{"compound": "ZnGe3Si4As2", "space_group": "No. 119", "method": "r²SCAN", "conventional cell volume [Å³]": 427.8, "number of formula units Z": 2}
{"compound": "AgZnGaSe3", "space_group": "No. 8", "method": "GGA-PBEsol", "conventional cell volume (Z = 2) [Å³]": 284.0}
{"compound": "natrotantite (Na2Ta4O11)", "method": "revPBE+D3", "conventional cell volume (hexagonal axes, Z = 6) [Å³]": 1235}
{"compound": "CsAlSe2", "space_group": "C2/c", "method": "HSE", "conventional cell volume (16 atoms) [Å³]": 569.2}